* Y2Co2Ag in Cmmm: r²SCAN volume 20.1 Å³/atom
* trigonal BiC4InTa4Zr2 in No. 156: r²SCAN magnetic moment 0.00 μB per atom
* tetragonal Au2BaGaMg in No. 119: r²SCAN barium 5d density of states at the Fermi energy per eV per barium atom 0.61, gold 5d density of states at the Fermi energy per eV per gold atom 0.080, gallium 4s density of states at the Fermi energy per eV per gallium atom 0.061, gallium 4p density of states at the Fermi energy per eV per gallium atom 0.85
* tetragonal Cu3Rh2 in No. 139: PET-OMat-S (machine-learned potential) bulk modulus K 172 GPa
* Magnéli phase O17V9: r2SCAN+U average QTAIM charge of V 2.16 e, average QTAIM charge of O -1.14 e
* tetragonal AuGaSe2 in No. 84: HSEsol computed smallest valence-to-conduction band gap at the same k-point 3.759 eV
* rhombohedral barium hexafluoroplumbate in No. 148, Al_Pb center: HSE (remark: further charges may be stable) acceptor ionization energy (0/-) 1.81 eV, Ec − ε(0/-) 3.55 eV
* tetragonal FrH2Na(100) surface in No. 129, 4.5 Å thick layer: HSE computed bandgap 3.63 eV